Reported measurements

In the laboratory, Sc4C3 (anti-Th3P4 type, I-43d, 28 atoms per cell) shows a cell volume V of 374.3 Å³.
According to lab measurements, PuB6 (ThB6 type, Pm-3m, Z = 1) has a cell volume V of 69.58 Å³.